First-principles data

WMoS$_3$ (#6)
functional: GFN1-xTB (tight binding)
cell volume V (Z = 2): 174.6 Å³
volume per atom: 17.46 Å³

AlTi$_2$ (#189)
functional: PET-OMat-S (machine-learned potential)
cell volume V: 101.1 Å³
number of formula units Z: 2

TiCrC2 (R-3m)
functional: r2SCAN+rVV10
cell volume V (hexagonal axes): 112.3 Å³
number of atoms in the cell: 12

L21 InMnNi$_2$
functional: DFT (PBEsol)
cell volume V: 211.7 Å³
number of atoms in the cell: 16

WTiN (#109)
functional: r2SCAN+SOC
cell volume V: 142.7 Å³
number of formula units Z: 4

xenotime YPO$_4$ (#141)
functional: DFT (PBE)
cell volume V: 294.8 Å³
number of atoms in the cell: 24
volume per atom: 12.28 Å³

CoZr$_2$Si$_2$ (#12)
functional: DFT (PBEsol)
cell volume V: 312.1 Å³
number of formula units Z: 4

HfPtS4 (P-3m1)
functional: rev-vdW-DF2
cell volume V (6 atoms): 120.8 Å³

AlAu$_2$Ru$_2$Ti$_2$ (#139)
functional: DFT (r2SCAN)
cell volume V (Z = 2): 212.0 Å³
volume per atom: 15.14 Å³

HfY$_2$As$_3$ (#12)
functional: PET-OMat-S (machine-learned potential)
cell volume V (Z = 2): 274.1 Å³

Ga$_3$YS$_6$ (#146)
functional: DFT (r2SCAN)
cell volume V (hexagonal axes): 677.4 Å³
number of atoms in the cell: 30

LaCN$_2$Cl (#11)
functional: DFT (PBEsol)
cell volume V: 155.4 Å³
number of formula units Z: 2

BaSr2S3 (C2/c)
functional: DFT (PBEsol)
cell volume V (Z = 4): 680.0 Å³
volume per atom: 28.33 Å³

ScKS$_2$ (#164)
functional: HISS
cell volume V: 92.43 Å³
number of formula units Z: 1

Al$_8$MoLa$_2$ (#123)
functional: MACE-MPA-0 (machine-learned potential)
cell volume V (Z = 1): 230.4 Å³

MnLi$_2$F$_3$ (#123)
functional: hybrid DFT (HSE06)
cell volume V (Z = 2): 140.9 Å³